Computed values

Sc₂AlGe₂ (space group P4/mbm, #127) by r²SCAN -> unit cell volume 181.6 Å³, number of atoms in the cell 10